Computed values

HSE gives Ba3Mg2As4 (C2/m) a calculated direct gap Eg,dir of 0.302 eV.